Calculated properties

At the PBEsol level, ScYTa2O8 (C2, no. 5) shows a unit cell volume of 275.3 Å³ and a number of formula units Z of 2. According to PBEsol, Al3As2Sb (Pmn2_1, no. 31) has a unit cell volume (12 atoms) of 297.6 Å³.